{"formula": "InSe", "sg": "Pnnm", "xc": "PBEsol", "conventional cell volume (8 atoms) [Å³]": 204.1}
{"formula": "cubic perovskite SrMnO3", "xc": "r2SCAN", "conventional cell volume (Z = 1) [Å³]": 54.50}
{"formula": "Ga2At3", "sg": "I41/amd", "xc": "SCAN+rVV10", "conventional cell volume [Å³]": 717.8, "number of formula units Z": 4}
{"formula": "Sn3Si", "sg": "P-1", "xc": "r2SCAN", "conventional cell volume [Å³]": 2485, "number of formula units Z": 20, "volume per atom [Å³]": 31.06}
{"formula": "C14 TiCr2", "xc": "r2SCAN+rVV10", "conventional cell volume (Z = 4) [Å³]": 157.8}
{"formula": "Mg2Au2Ga", "sg": "P4/mbm", "xc": "PET-MAD-S 1.6 (machine-learned potential)", "conventional cell volume [Å³]": 187.5, "number of atoms in the cell": 10, "volume per atom [Å³]": 18.75}
{"formula": "SrPtCl6", "sg": "R-3m", "xc": "r2SCAN+D3(BJ)", "conventional cell volume (hexagonal axes) [Å³]": 615.3, "number of atoms in the cell": 24}
{"formula": "La2NiSn", "sg": "Pnma", "xc": "HSE06", "conventional cell volume (16 atoms) [Å³]": 448.6}
{"formula": "Nd2UO6", "sg": "Immm", "xc": "r2SCAN", "conventional cell volume [Å³]": 244.8, "number of atoms in the cell": 18}
{"formula": "MnCo2Ni", "sg": "P4/mmm", "xc": "BEEF-vdW", "remark": "doubtful", "conventional cell volume (Z = 1) [Å³]": 46.14}
{"formula": "SrSiS3", "sg": "Pm-3m", "xc": "MS2", "conventional cell volume [Å³]": 100.5, "number of atoms in the cell": 5}
{"formula": "C7H3IN4", "sg": "P21", "xc": "PET-OMAD-S+D3(BJ) (machine-learned potential)", "conventional cell volume [Å³]": 365.7, "number of formula units Z": 2}
{"formula": "Ag2Cu4Al", "sg": "R3m", "xc": "PBEsol", "conventional cell volume (hexagonal axes) [Å³]": 285.0, "number of formula units Z": 3}
{"formula": "YIrZn", "sg": "Cmcm", "xc": "r2SCAN", "conventional cell volume (Z = 4) [Å³]": 226.2}
{"formula": "Mg3ZrIr4", "sg": "P4/mmm", "xc": "r2SCAN", "conventional cell volume (8 atoms) [Å³]": 123.8}
{"formula": "Ta4IrZn3", "sg": "Pmmm", "xc": "HSE06", "conventional cell volume (8 atoms) [Å³]": 127.2}
{"formula": "CdAl4As4Se", "sg": "R3m", "xc": "r2SCAN+rVV10", "conventional cell volume (hexagonal axes) [Å³]": 709.2, "number of formula units Z": 3, "volume per atom [Å³]": 23.64}
{"formula": "PtNiC", "sg": "Fdd2", "xc": "PBE", "conventional cell volume [Å³]": 548.2, "number of formula units Z": 16, "volume per atom [Å³]": 11.42}
{"formula": "Ce2Co15Ni2", "sg": "R-3m", "xc": "r2SCAN", "conventional cell volume (hexagonal axes) [Å³]": 727.9, "number of formula units Z": 3}
{"formula": "NaGeO6I", "sg": "P312", "xc": "AM05", "conventional cell volume [Å³]": 116.6, "number of atoms in the cell": 9}
{"formula": "Y2TaNbPb2", "sg": "P-4m2", "xc": "SCAN", "conventional cell volume [Å³]": 145.1, "number of formula units Z": 1, "volume per atom [Å³]": 24.18}
{"formula": "GeTa2Te4", "sg": "P21/c", "xc": "r2SCAN+rVV10", "conventional cell volume (Z = 2) [Å³]": 370.6}
{"formula": "Cu3In", "sg": "Pmmn", "xc": "r2SCAN", "conventional cell volume [Å³]": 110.8, "number of formula units Z": 2}
{"formula": "Pb4ScNb3O13", "sg": "R3m", "xc": "r2SCAN", "conventional cell volume (hexagonal axes, 63 atoms) [Å³]": 905.3}